Calculated properties

According to PBEsol, Y2O2Se [I4/mmm] has a cell volume (10 atoms) of 170.8 Å³.
At the r2SCAN+D3(BJ) level, C5H5NTe3 [P-1] shows a volume of the unit cell of 416.5 Å³ and a number of atoms in the cell of 28.
At the r²SCAN level, Mg4S2SeTe [I-42m] shows a volume of the conventional unit cell (16 atoms) of 415.0 Å³ and a volume per atom of 25.94 Å³.
According to r²SCAN, CaZn2 [Imma] has a conventional cell volume (12 atoms) of 247.2 Å³.